Calculations on Ag3ClF4 (space group Cc, monoclinic) with r²SCAN shifted to the HSE06 gap yield a refractive index along the b axis at 589 nm of 0.74, a refractive index at 589 nm for light polarized at 10° to a of 0.79 and a principal index of refraction at λ = 589 nm with vibration direction 32° from c of 1.83.

Calculations on Ba5Al2Se8 (space group Cmce, orthorhombic) with r²SCAN+rVV10 shifted to the HSE06 gap yield a refractive index n_a at 589 nm of 2.45, a refractive index along the b axis at 589 nm of 2.42 and a refractive index along the c axis at 589 nm of 2.44.

Calculations on ErLuAg2O4 (space group P-3m1, trigonal) with r²SCAN shifted to the HSE06 gap yield a refractive index at 589 nm (E ⊥ c) of 2.18 and a refractive index along the c axis at 589 nm of 2.09.

Calculations on CsLiY2O4 (space group Cmcm) with r²SCAN shifted to the HSE06 gap yield a refractive index n_a at 589 nm of 1.93, a refractive index along the b axis at 589 nm of 1.90 and a refractive index along the c axis at 589 nm of 1.91.

With r²SCAN shifted to the HSE06 gap, we obtain for ordered FeAs0.5P1.5 (space group Pm, monoclinic) a refractive index along the b axis at 589 nm of 4.32, a refractive index at 589 nm for light polarized at 5° to a of 4.54 and a refractive index at 589 nm approximately along c* of 4.88.

Calculations on LuB12H12 (space group C2/c) with r²SCAN shifted to the HSE06 gap yield a principal index of refraction at λ = 589 nm with vibration direction 17° from c of 1.77, a refractive index at 589 nm for light polarized at 19° to a of 1.86 and a refractive index along the b axis at 589 nm of 2.07.

With r²SCAN shifted to the HSE06 gap, we obtain for LiPd2O4 (space group Imma, orthorhombic) a refractive index n_a at 589 nm of 2.78, a refractive index along the b axis at 589 nm of 2.87 and a refractive index along the c axis at 589 nm of 3.07.

With r²SCAN shifted to the HSE06 gap, we obtain for triplite-type Cd2(PO4)F a refractive index at 589 nm for light polarized at 9° to a of 1.69, a refractive index along the b axis at 589 nm of 1.71 and a refractive index at 589 nm approximately along c* of 1.71.

With r²SCAN+rVV10 shifted to the HSE06 gap, we obtain for Tl2InGaSe4 (space group I-4, tetragonal) a refractive index at 589 nm (E ⊥ c) of 3.34 and a refractive index along the c axis at 589 nm of 2.81.

Calculations on FrK2Au3Bi2 (space group R-3m) with r²SCAN+rVV10 shifted to the HSE06 gap yield a refractive index at 589 nm (E ⊥ c) of 4.12 and a refractive index along the c axis at 589 nm of 4.49.

Calculations on C9H20LiN3O2S (space group P-1, triclinic) with r²SCAN+rVV10 shifted to the HSE06 gap yield a principal index of refraction at λ = 589 nm with vibration direction 61° from c of 1.55, a n (λ = 589 nm, E at 22° to b) of 1.57 and a principal index of refraction at λ = 589 nm with vibration direction 34° from c of 1.70.

With r²SCAN shifted to the HSE06 gap, we obtain for La3SmN4 (space group P2/c, monoclinic) a refractive index at 589 nm for light polarized at 34° to a of 2.65, a principal index of refraction at λ = 589 nm with vibration direction 54° from c of 2.70 and a refractive index along the b axis at 589 nm of 2.71.